Ba2Au4Zn3Bi (space group No. 115) was studied in DFT (r2SCAN), where its ρλ along the worst axis equals 42.1 ×10⁻¹⁶ Ω m².

Within r2SCAN with HSE06 band edges, a B antisite on the Al site in BaAl2O(BO3)2 (space group No. 155) (in the growth that favours it most) (remark: further charges may be stable) is found to have a defect formation energy with EF halfway between the VBM and CBM of 1.09 eV.

ErFeZn2 (space group No. 2) was studied in DFT (r2SCAN), where its atomic volume equals 17 Å3/atom.

Within B3PW91, α-NiMoO4 (space group C2/m) (+2.4% biaxial strain in the (100) plane) is found to have a computed band gap Eg of 4.2 eV. In the lab, unstrained NiMoO4 (C2/m) shows a band gap of 2.2 eV.

Within DFT (r2SCAN), alpha-phosphorus(V) nitride (space group No. 15) is found to have a C46 of -33.7 GPa.

Ta4Mo3Rh (space group No. 47) was studied in DFT (r2SCAN), where its C44 equals 144 GPa, its C55 equals 74.1 GPa and its C66 equals 85.4 GPa.

Ti6InAl (space group P-6m2) was studied in DFT (r2SCAN), where its free-carrier plasma energy without interband screening equals 1.72 eV, its unscreened plasma energy (minimum over polarisation directions) equals 1.61 eV, its lowest plasmon excitation energy equals 15.65 eV, its αs (opaque sample) equals 42 %, its fraction of daylight transmitted by a 10-nm-thick film equals 22 % and its spectral width of the hyperbolic regime equals 0.00 eV.

Within hybrid DFT (HSE06), C replacing O next to Fe replacing Ga in β-gallia (space group No. 12) is found to have a (−1/−2) level relative to the valence band maximum of 4.15 eV and a (−1/−2) level's depth below the conduction band minimum of 0.03 eV.

ScIrRhGa (space group No. 216) was studied in hybrid DFT (HSE06), where its Poisson's ratio (Voigt–Reuss–Hill average) equals 0.282, its polycrystalline P-wave velocity equals 5.388 km s⁻¹, its transverse elastic wave velocity in the polycrystal equals 2.970 km s⁻¹ and its elastic-constant Debye temperature TD equals 401.1 K.

Within r2SCAN+rVV10, Tl2Mn2TiTe6 (space group No. 12) is found to have a magnetisation μ0M of 0.29 T and a P(EF) of 82 %.

Na3FeS3 (space group No. 14) was studied in DFT (r2SCAN), where its total magnetic moment per atom equals 0.0 Bohr magnetons per atom.

Within DFT (r2SCAN), Mg2Cu3Ga2 (space group No. 12) is found to have an electronic density of states at the Fermi level N(EF) of 0.23 per eV per atom.